DFT results

Q: What does AM05 give for Al₃P₂As (Imm2)?
A: The unit cell volume (Z = 2) is 256.0 Å³.

Q: What does PET-OMat-S (machine-learned potential) give for Co4Pd5Ni4 (I4/m)?
A: The unit cell volume is 330.1 Å³ and the number of formula units Z is 2.

Q: What does DFT-PBE give for Co₂WCrO₈ (P2)?
A: The unit cell volume is 115.5 Å³ and the number of atoms in the cell is 12.

Q: What does r2SCAN+rVV10 give for CsZr₄N₅ (R3̄m)?
A: The unit cell volume (hexagonal axes) is 421.8 Å³ and the number of atoms in the cell is 30.

Q: What does LAK give for Al2NAs (P-4m2)?
A: The unit cell volume (4 atoms) is 63.69 Å³ and the volume per atom is 15.92 Å³.

Q: What does DFT-r2SCAN give for Rb₂In₂As₂O₇ (P3̄m1)?
A: The unit cell volume is 277.7 Å³ and the number of formula units Z is 1.

Task: estimate the DFT-r2SCAN result for Na₃LiCu₂S₃ (P4/nmm).
Answer: unit cell volume (18 atoms) 302.4 Å³ and volume per atom 16.80 Å³

Q: What does DFT-r2SCAN give for Zn4TiGe2SiN8 (P2)?
A: The unit cell volume is 179.8 Å³, the number of formula units Z is 1 and the volume per atom is 11.24 Å³.